Calculated properties

orthorhombic Sc2TeS2 (space group Immm), zirconium incorporated on the scandium sublattice
functional: r²SCAN+rVV10 with HSE06 band edges
remark: further charges may be stable
300 K emission peak width (FWHM) for capture of a VBM hole by the 0 charge state: 0.25 eV

CuPt-ordered GaAlAs2, missing arsenic atom, site 3a at 0 0 0.62
functional: r²SCAN with HSE06 band edges
remark: further charges may be stable
300 K emission peak width (FWHM) for capture of a CBM electron by the +1 charge state: 0.37 eV